Computed values

- cubic ordered PbSi0.5Ge0.5O3 (space group Fm-3m): GGA-PBEsol volume of the conventional unit cell (40 atoms) 429.0 Å³
- monoclinic N5OPSi3 (space group Pc): r²SCAN unit cell volume (20 atoms) 230.6 Å³
- trigonal ordered In0.25Al0.75N (space group P3m1): SevenNet-l3i5 (machine-learned potential) conventional cell volume (8 atoms) 95.13 Å³, volume per atom 11.89 Å³
- tetragonal Ag2AuIn (space group P4/mmm): LDA unit-cell volume 68.85 Å³, number of atoms in the cell 4, volume per atom 17.21 Å³
- tetragonal Al3CuFeRu (space group I4/mmm): r²SCAN unit cell volume 302.9 Å³, number of atoms in the cell 24
- cubic Be3MgSe4 (space group P-43m): GGA-PBEsol unit cell volume (Z = 1) 152.4 Å³, volume per atom 19.05 Å³
- monoclinic Mo2Sb3 (space group C2/m): r²SCAN cell volume (20 atoms) 425.0 Å³
- tetragonal IrV7 (space group I4/mmm): r²SCAN volume of the unit cell (16 atoms) 211.3 Å³
- SrHfO3 (space group P4/mbm): r²SCAN conventional cell volume 136.2 Å³, number of atoms in the cell 10
- tetragonal MgO2Pb (space group P4mm): vdW-DF-C09 unit cell volume 203.0 Å³, number of formula units Z 3
- Rh3Si7 (space group Im-3m): r²SCAN cell volume 580.4 Å³, number of formula units Z 4
- Ni9Sb4As6 (space group P21/m): r²SCAN unit cell volume 605.0 Å³, number of atoms in the cell 38